Sc4Ag2CuAl (R-3m); DFT-HSE06; unit cell volume (hexagonal axes, 24 atoms) 466.0 Å³
KCu₂Cl₄F (P1̄, triclinic); DFT-r2SCAN; unit cell volume (Z = 8) 1480 Å³
Li2MgPd2Sn2 (R-3m); DFT-r2SCAN; unit cell volume (hexagonal axes, 21 atoms) 360.1 Å³; volume per atom 17.15 Å³
Hf₂Zr₂Pt₃Au (Pmm2, orthorhombic); DFT-r2SCAN; unit cell volume 152.5 Å³; number of formula units Z 1